Computed values

the study of a defect (r2SCAN, against HSE06's band edges) gives a Li-for-Al substitution in alumotantite (TaAlO4) a defect formation energy for a midgap Fermi level, minimized over the allowed atomic chemical potentials of 0.76 eV and a ΔHf of the defect at EF = E_VBM + Eg/2 on its energetically preferred site, in its most favorable growth limit of 0.76 eV.

the study of a defect (r2SCAN+rVV10, against HSE06's band edges) predicts that interstitial H in Zn2RuCl6 in C2/m has a defect formation energy for a midgap Fermi level, minimized over the allowed atomic chemical potentials of 2.03 eV.